Calculated properties

## KCNS in Pbcm
PET-OMAD-S (machine-learned potential) results
unit cell volume (16 atoms): 328.3 Å³

## cubic perovskite RbMnF3
r²SCANh results
unit cell volume (5 atoms): 75.20 Å³